cubic calcium sulfide (100) grown on tetragonal strontium orthotitanate (001), lattice match 2 by r2SCAN+rVV10 -> work of separation (WoS) 0.476 J m-2, d_min (film–substrate) 2.27 Å, interfacial dipole energy 0.795 eV
orthorhombic LaAsTe(100) grown on tetragonal copper gallium diselenide (110) by r2SCAN+rVV10 -> work of separation (WoS) 0.67 J m-2, d_min (film–substrate) 2.43 Å, interfacial dipole energy -1.93 eV
Pm-3m VRh3(111) on P63/mmc Ru(0001) by r2SCAN+rVV10 -> work of separation (WoS) 5.88 J m-2, d_min (film–substrate) 2.62 Å, ΔΦ (film relative to the substrate) -0.0471 eV
TiS2 (2L) by r2SCAN+rVV10 (remark: this method failed a lab check: work of separation) -> reversible work of separation per unit interface area 0.323 J m-2
Fm-3m Pt(100) on I4/mmm Ba3In2O6(001) by r2SCAN+rVV10 (remark: this method failed a lab check: work of separation) -> work of separation (WoS) 1.41 J m-2
tetragonal barium peroxide (001) grown on rhombohedral Ba3As2O8(01-12) by r2SCAN+rVV10 -> work of separation (WoS) 0.57 J m-2, d_min (film–substrate) 2.56 Å, interfacial dipole energy 0.30 eV
tetragonal lead tetrafluoride (001) grown on cubic barium stannate (100) by r2SCAN+rVV10 -> work of separation (WoS) 1.12 J m-2, d_min (film–substrate) 2.03 Å
trigonal CaMg2Bi2(0001) grown on orthorhombic molybdenum trioxide (100) by r2SCAN+rVV10 -> work of separation (WoS) 1.16 J m-2, d_min (film–substrate) 1.95 Å
BaCNSCl(H2O) (2L) by r2SCAN+rVV10 -> reversible work of separation per unit interface area 0.556 J m-2, interlayer sliding stiffness 21.6 GPa/nm, interlayer gap d_gap (nucleus to nucleus) 0.295 Å
RuAl(110) on ScB2(10−11) (aluminium diboride structure) by r2SCAN+rVV10 -> interfacial cleavage energy 3.70 J m-2, work of adhesion Wad (at most 2γ_metal) 3.70 J m-2, wetting angle θ 68 degrees, interfacial spacing d 1.87 Å
hexagonal SrPd5(11-21) grown on orthorhombic dimolybdenum carbide (010) by r2SCAN+rVV10 -> work of separation (WoS) 3.73 J m-2, d_min (film–substrate) 2.11 Å, ΔΦ (film relative to the substrate) -0.334 eV
tetragonal AgLaOS(001) grown on cubic zinc sulfide (110) by r2SCAN+rVV10 -> work of separation (WoS) 0.63 J m-2, d_min (film–substrate) 2.33 Å, interfacial dipole energy 0.55 eV